Simulation summary

| Crystal | Symmetry | Method | Result |
|---|---|---|---|
| As3 La4 O4 | Amm2 | r²SCAN | single-crystal elastic constant C11 138 GPa; single-crystal elastic constant C12 40.5 GPa; single-crystal elastic constant C13 43.5 GPa; single-crystal elastic constant C22 149 GPa; single-crystal elastic constant C23 51.5 GPa; single-crystal elastic constant C33 104 GPa |
| Br3 Hg2 Te1 | P2_1/c | r2SCAN+rVV10 | single-crystal elastic constant C44 10.1 GPa; single-crystal elastic constant C55 5.1 GPa; single-crystal elastic constant C66 9.9 GPa; single-crystal elastic constant C15 1.9 GPa; single-crystal elastic constant C25 1.4 GPa; single-crystal elastic constant C35 2.9 GPa |
| Be1 S4 Zn3 | R3m | r²SCAN | single-crystal elastic constant C11 140 GPa; single-crystal elastic constant C12 55.1 GPa; single-crystal elastic constant C13 46.8 GPa; single-crystal elastic constant C33 165 GPa; single-crystal elastic constant C44 35.1 GPa; single-crystal elastic constant C14 12.8 GPa |
| C12H8Cl2CoN4S2 | P-1 | r2SCAN+rVV10 | single-crystal elastic constant C45 3.4 GPa; single-crystal elastic constant C46 -0.8 GPa; single-crystal elastic constant C56 0.1 GPa |